First-principles data

compound, symmetry, system, measured, method, remark, result
Fe (iron), P6_3/mmc, -, -, r2SCAN, -, resistivity times mean free path along worst axis 9.77 ×10⁻¹⁶ Ω m²; spin polarisation of current 71 %
MgNi3In2, Cmmm, -, -, r2SCAN, -, field gradient Vzz (Mg) -0.37 ×10²¹ V/m²; field gradient's asymmetry (Mg) 0.53; quadrupole coupling size (Mg) 1.80 MHz; highest NQR line (Mg) 0.514 MHz; field gradient Vzz (In) 1.91 ×10²¹ V/m²; field gradient's asymmetry (In) 0.11
Sc2O3 (scandia), R-3c, at T = 300 K, -, r2SCAN, -, median free path (heat carriers) 51 nm; median speed (heat carriers) 4.5 km/s; median lifetime (heat carriers) 10 ps
BaAg2SnS4, I222, -, -, r2SCAN, -, electron mass (along a) 0.24 m_e; electron mass (along b) 0.35 m_e; electron mass (along c) 0.50 m_e
VMn3Ga2C2, P3m1, -, -, r2SCAN, -, mean Bader charge (V) 1.21 e; mean Bader charge (Mn) 0.84 e; mean Bader charge (Ga) -0.38 e; mean Bader charge (C) -1.48 e
Tl2HSBr, P4mm, -, -, HSE06, -, energy of formation -0.5 eV per atom
Fe21Al2B6, Fm-3m, -, -, r2SCAN, -, mean Bader basin volume (Fe) 11.2 Å³; mean Bader basin volume (Al) 8.2 Å³; mean Bader basin volume (B) 8.7 Å³
K5PoO6, C2/m, -, -, r2SCAN, -, states at Fermi level with spin-orbit coupling 0.74 per eV per atom
CaCuO2, I4_1/amd, -, -, r²SCAN+U, -, shear modulus 64 GPa; Young's modulus 167 GPa
Zr2Mo3Co, P6_3/mmc, -, -, r2SCAN, -, quadrupole coupling size (Mo) 2.85 MHz; highest NQR line (Mo) 0.808 MHz; field gradient Vzz (Co) -4.43 ×10²¹ V/m²; field gradient's asymmetry (Co) 0.02; quadrupole coupling size (Co) 45.0 MHz; highest NQR line (Co) 9.65 MHz
Zn2VN3, Cmc21, -, -, r2SCAN, -, energy above hull 0.0 meV/atom; cohesive energy 4.26 eV/atom; density 5.40 g/cm³
NiPt2O6, P-31m, -, -, r²SCAN+U, "metallic, and in good metals electrons carry most of the heat", bulk over shear modulus 2.30; longitudinal sound speed 5.29 km/s; transverse sound speed 2.78 km/s; mean sound speed 3.10 km/s; Debye temperature 420 K; minimum lattice thermal conductivity 1.2 W/(m K)
GeSb2Se4, R3m, valence-band holes, -, HSE06+SOC, -, Seebeck coefficient at 900 K (doping 1e+18 per cm³) 7 μV/K; Seebeck coefficient at 900 K (doping 1e+19 per cm³) 50 μV/K; Seebeck coefficient at 900 K (doping 1e+20 per cm³) 162 μV/K; Seebeck coefficient at 900 K (doping 1e+21 per cm³) 67 μV/K
rhombohedral iron(III) fluoride, R-3c, -, density = 3.52 g/cm³ (D0_12), r²SCAN+U, -, energy above hull 0.0 meV/atom; density 3.66 g/cm³
Co3NiSi4, R3, -, -, r2SCAN, -, quadrupole coupling size (Ni) 2.78 MHz; highest NQR line (Ni) 1.39 MHz
LaTaIr2Al, I-4m2, -, -, r2SCAN, -, mean Bader basin volume (La) 20.8 Å³; mean Bader basin volume (Ta) 15.4 Å³; mean Bader basin volume (Ir) 28.4 Å³; mean Bader basin volume (Al) 6.8 Å³
LaAu4In, F-43m, -, -, r2SCAN, -, states at the Fermi level 0.14 per eV per atom
BaFeBr4, I4122, -, -, r²SCAN+U+rVV10, -, energy above hull 90 meV/atom; density 3.80 g/cm³
BeZn2CdSe4, P-42m, -, -, PBEsol, -, mean electron mass 0.12 electron masses
YRuAl, Pnma, -, -, r2SCAN, "metallic, and in good metals electrons carry most of the heat", bulk over shear modulus 3.10; longitudinal sound speed 5.10 km/s; transverse sound speed 2.42 km/s; mean sound speed 2.72 km/s; Debye temperature 304 K; minimum lattice thermal conductivity 0.78 W/(m K)
CaLa2ScBi4, P2/m, -, -, r²SCAN+rVV10, -, colour CIELAB (L*) 65; colour CIELAB (a*) 0.00; colour CIELAB (b*) -8; colour CIELAB (C*) 8
LaZnPO, R-3m, -, -, r²SCAN+D3(BJ), -, volume 18 Å³ per atom
FeSi (iron monosilicide), P6_3/mmc, -, -, PBEsol, -, volume 15 Å³ per atom
NaMgP, P4/nmm, -, -, r2SCAN, -, electron density of states mass 0.64 m_e; effective density of conduction states at 300 K 1.3e+19 per cm³; distance to the next conduction band 0.00 eV; hole mass 0.81 m_e; hole density of states mass 3.4 m_e; effective density of valence states at 300 K 1.6e+20 per cm³